With r2SCAN meta-GGA, we obtain for Ni7Pt4 intermetallic (P-1) a bulk modulus B of 213 GPa.
With r²SCAN+U, we obtain for nickel tantalate (P321) a bulk modulus B of 226 GPa.